DFT results

K2O8S2 [P-1, no. 2] by r²SCAN -> formation enthalpy -1.58 eV/atom; vs observed: formation enthalpy -1916.1 kJ/mol (298 K)
CsIrO3 [P6_3/mmc, no. 194] by HSE06 -> computed band-gap energy 0.00 eV
GaMnSi [I4/mmm, no. 139] by HSE06 -> bulk elastic modulus 156 GPa
Au4Sc2Zn2Zr [Amm2, no. 38] by r²SCAN -> total DOS at the Fermi energy calculated with SOC 0.58 per eV per atom
MgCd4Te5 [I-4m2] by DD-RSH-CAM with spin-orbit coupling -> computed band-gap energy 2.02 eV
Ru3Ir [P63/mmc] by r²SCAN -> a-axis lattice constant 5.425 angstrom, unit-cell edge length c 4.287 angstrom, mass density 15.06 g/cc, average nearest-neighbor distance 2.652 angstrom, minimum interatomic distance 2.649 angstrom
Ag7As [Fm-3m, no. 225] by r²SCAN -> silver 4d occupation number per atom 9.9, band center ε_4d − EF of occupied Ag states -4.77 eV, arsenic 4s occupation number per atom 1.9, band center ε_4s − EF of occupied As states -10.82 eV, arsenic 4p occupation number per atom 3.9, band center ε_4p − EF of occupied As states -3.63 eV
B2F8Mg [C2/m, no. 12] by r²SCAN+rVV10 (remark: without LO-TO splitting) -> maximum zone-center phonon frequency (no LO-TO splitting) 1246 cm⁻¹
WSe6ICl6 [P-1] by r²SCAN+U+rVV10 (remark: without LO-TO splitting) -> maximum zone-center phonon frequency (no LO-TO splitting) 374 cm⁻¹
karrooite (MgTi2O5) [Cmcm], O vacancy, site 8f at 0 0.05 0.11, in the growth that favours it most by r²SCAN with HSE06 band edges (remark: further charges may be stable) -> formation energy in the +2 charge state with the Fermi level at the valence band maximum -5.64 eV, formation energy in the +1 charge state with the Fermi level at the valence band maximum -1.94 eV, formation energy in the 0 charge state with the Fermi level at the valence band maximum 2.06 eV
Sr2CeCu2Se5 [C2/m] by r²SCAN -> energy above the hull (EAH) 0.0 meV atom⁻¹, cohesive energy per atom 4.39 eV/atom, mass density 5.63 g/cc
GaIn2Na [P4/mmm, no. 123], (001) surface plane by PBEsol -> surface energy γ 0.45 J/m2